First-principles data

hybrid DFT (HSE06) predicts that the (11-20) facet of intermetallic SrPd<sub>2</sub>In in R-3m (t<sub>film</sub> = 11.5 Å) (remark: doubtful: it includes the strain energy of another functional's geometry) has a surface energy of 0.89 J/m².

DFT (r2SCAN) gives the (0 0 1) facet of MgSiO<sub>3</sub> (magnesium metasilicate) in P-1 a surface energy of 0.64 J/m².

r²SCAN+rVV10 gives the (1 0 0) facet of IrAsTe in P2<sub>1</sub>3 a surface energy of 1.41 J/m².

DFT-PBEsol predicts that the (100) surface of Au9Sn in C2/m (9.3 Å film) has a surface energy of 1.13 J/m².